DFT results

cesium monoantimonide in P2₁2₁2₁, No. 19
functional: r2SCAN+rVV10
unit cell volume: 740.2 Å³
number of formula units Z: 8